* Ba4RhAg (space group C2/c): r2SCAN+rVV10 hull distance 29 meV atom⁻¹, energy of cohesion 3.16 eV per atom, electronic density of states at the Fermi level N(E_F) 0.39 per eV per atom, bare electronic specific heat coefficient γ 5.46 mJ/(mol K²), density ρ 5.15 g/cm³
* Y2AuSi (space group Amm2): r²SCAN hull distance 13 meV atom⁻¹, energy of cohesion 5.00 eV per atom, electronic density of states at the Fermi level N(E_F) 0.33 per eV per atom, bare electronic specific heat coefficient γ 3.12 mJ/(mol K²), density ρ 7.15 g/cm³, E_form (SOC) -0.938 eV per atom
* ordered Sr0.5Ca1.5Ge (space group Pmc2_1): r²SCAN S_vib(50 K) 14.1 J/(mol K), S_vib(100 K) 43.2 J/(mol K), S_vib(200 K) 86.7 J/(mol K), S_vib(298 K) 114.9 J/(mol K), S_vib(600 K) 166.2 J/(mol K), S_vib(1000 K) 204.0 J/(mol K)
* LaAl3(BO3)4 (space group R32): r²SCAN S_vib(50 K) 10 J/(mol K), S_vib(100 K) 42 J/(mol K), S_vib(200 K) 140 J/(mol K), S_vib(298 K) 242 J/(mol K), S_vib(600 K) 492 J/(mol K), S_vib(1000 K) 718 J/(mol K)
* Sc3IrIn2 (space group Cmmm): r²SCAN hull distance 52 meV atom⁻¹, energy of cohesion 4.70 eV per atom, electronic density of states at the Fermi level N(E_F) 0.50 per eV per atom, bare electronic specific heat coefficient γ 7.02 mJ/(mol K²), density ρ 7.57 g/cm³, E_form (SOC) -0.693 eV per atom
* Ba8Pt3Si43 (space group R32): r²SCAN hull distance 0.0 meV atom⁻¹, energy of cohesion 4.65 eV per atom, electronic density of states at the Fermi level N(E_F) 0.23 per eV per atom, bare electronic specific heat coefficient γ 28.6 mJ/(mol K²), density ρ 4.29 g/cm³, E_form (SOC) -0.314 eV per atom
* ScIrSn (space group F-43m): PET-OMAD-S (machine-learned potential) minimum optical phonon frequency ω_min at the Γ point (imaginary modes negative) 139.6 cm⁻¹, directionally averaged linear coefficient of thermal expansion (CTE) at 300 K 8.383 ×10⁻⁶ K⁻¹, Grüneisen γ(300 K) 1.594, isobaric heat capacity C_p at T = 300 K 72.75 J/(mol K), entropy at 298.15 K 115.11 J/(mol K)
* amorphous B57Mg31Si12 oxide: r2SCAN+rVV10 (remark: a learned potential made the glass) vibrational entropy S_vib at 300 K 1.66 k_B per atom, zero-point vibrational energy 112 meV atom⁻¹
* Pd5CuAu4 (space group P4/mmm): r²SCAN hull distance 14 meV atom⁻¹, energy of cohesion 3.91 eV per atom, electronic density of states at the Fermi level N(E_F) 0.49 per eV per atom, bare electronic specific heat coefficient γ 11.6 mJ/(mol K²), density ρ 14.75 g/cm³, E_form (SOC) -0.108 eV per atom
* MnRh3Zn3 (space group R-3m): r²SCAN hull distance 66 meV atom⁻¹, energy of cohesion 3.81 eV per atom, electronic density of states at the Fermi level N(E_F) 0.35 per eV per atom, bare electronic specific heat coefficient γ 5.81 mJ/(mol K²), density ρ 8.92 g/cm³
* La2CoRuSi2 (space group P-4m2): r²SCAN hull distance 8 meV atom⁻¹, energy of cohesion 5.44 eV per atom, electronic density of states at the Fermi level N(E_F) 0.37 per eV per atom, bare electronic specific heat coefficient γ 5.28 mJ/(mol K²), density ρ 6.59 g/cm³
* Mn5As (space group Cmmm): r²SCAN hull distance 80 meV atom⁻¹, energy of cohesion 3.27 eV per atom, electronic density of states at the Fermi level N(E_F) 0.55 per eV per atom, bare electronic specific heat coefficient γ 7.80 mJ/(mol K²), density ρ 6.73 g/cm³